{"compound": "Pb2CdBr6", "space_group": "P-3", "method": "r2SCAN+rVV10", "vibrational Helmholtz energy A_vib at 50 K [meV atom⁻¹]": 14, "vibrational Helmholtz energy A_vib at 100 K [meV atom⁻¹]": 5, "vibrational Helmholtz energy A_vib at 200 K [meV atom⁻¹]": -29, "vibrational Helmholtz energy A_vib at 298 K [meV atom⁻¹]": -75, "vibrational Helmholtz energy A_vib at 600 K [meV atom⁻¹]": -260, "vibrational Helmholtz energy A_vib at 1000 K [meV atom⁻¹]": -566}
{"compound": "Sr2CeTa2N6", "space_group": "I4/mmm", "method": "r2SCAN", "atomic volume [Å3/atom]": 14.9}
{"compound": "Ti2RuPt", "space_group": "P4/mmm", "method": "r2SCAN", "ρλ along the worst axis [×10⁻¹⁶ Ω m²]": 8.76}
{"compound": "TiW4", "space_group": "R-3m", "system": "lattice fixed to that of TiTa4", "method": "r2SCAN", "lowest Γ-point phonon frequency excluding acoustic modes (imaginary reported as negative) [cm-1]": 131.8}